{"formula": "KYSe2", "sg": "P-3m1", "xc": "PET-OMAD-S+D3(BJ) (machine-learned potential)", "unit cell volume (Z = 1) [Å³]": 108.6}